Computed values

* LaSbOTe₂ (space group P4/nmm): r2SCAN+rVV10 calculated density 6.33 g/cm³
* ordered Mg₀.₃₇₅Cd₀.₃₇₅Zn₀.₂₅S (space group P4̄): HSE06 computed largest energy gap near the Fermi level 3.171 eV, computed occupied-unoccupied gap 3.171 eV